Simulation summary

L10 IrMn, tellurium dissolved at low concentration by r2SCAN meta-GGA (remark: it replaces Ir) -> solution energy E_sol at solute saturation 1.84 eV, solute relaxation volume 10.2 Å³ per solute atom
N2SiTi3 (P63/mmc), copper dissolved at low concentration by r2SCAN meta-GGA (remark: it replaces Si) -> solution energy E_sol at solute saturation 0.20 eV, solute relaxation volume 0.9 Å³ per solute atom
L10 FePd, germanium dissolved at low concentration by r2SCAN meta-GGA (remark: it replaces Fe) -> solution energy E_sol at solute saturation 0.50 eV, solute relaxation volume 2.4 Å³ per solute atom
orthorhombic perovskite CaO3Ru, iridium dissolved at low concentration by r2SCAN meta-GGA (remark: it replaces Ru) -> solution energy E_sol at solute saturation 0.16 eV, solute relaxation volume 0.9 Å³ per solute atom, impurity moment μ_imp 0.3 Bohr magnetons
Pt2Si (I4/mmm), dilute Sn solute by r2SCAN meta-GGA (remark: it replaces Si) -> solution energy E_sol at solute saturation 0.74 eV, solute relaxation volume 11.3 Å³ per solute atom
SrPdSn3 (I4mm), dilute Al solute by r2SCAN meta-GGA (remark: it replaces Sn) -> solution energy E_sol at solute saturation 0.71 eV, solute relaxation volume -9.5 Å³ per solute atom
Si11Y8 (Imm2), arsenic dissolved at low concentration by r2SCAN meta-GGA (remark: it replaces Si) -> solution energy E_sol at solute saturation 1.12 eV, solute relaxation volume 5.3 Å³ per solute atom
Al7Co2Mn2 (C2/m), sulfur dissolved at low concentration by r2SCAN meta-GGA (remark: it replaces Al) -> solution energy E_sol at solute saturation 1.37 eV, solute relaxation volume -1.4 Å³ per solute atom, impurity moment μ_imp 0.1 Bohr magnetons
FeCo3 (Fm-3m), dilute Cu solute by r2SCAN meta-GGA (remark: it replaces Fe) -> solution energy E_sol at solute saturation 0.22 eV, solute relaxation volume -0.2 Å³ per solute atom
B9NSc (R-3m), iridium dissolved at low concentration by r2SCAN meta-GGA (remark: it replaces Sc) -> solution energy E_sol at solute saturation 2.54 eV, solute relaxation volume 0.7 Å³ per solute atom
NTa (P-62m), silicon dissolved at low concentration by r2SCAN meta-GGA (remark: it replaces Ta) -> solution energy E_sol at solute saturation 2.90 eV
EuSe3Zr (Pnma), tellurium dissolved at low concentration by r2SCAN meta-GGA (remark: it replaces Se) -> solution energy E_sol at solute saturation 0.22 eV, solute relaxation volume 7.2 Å³ per solute atom